Computed values

According to DFT-LDA, AgCd₂GaSeS₃ (Cm, no. 8) (remark: doubtful: it includes the strain energy of another functional's geometry) has an excess enthalpy over a mechanical mixture of I-42m AgCd₂GaS₄ and I-42m AgCd₂GaSe₄ of 3.115 meV/atom.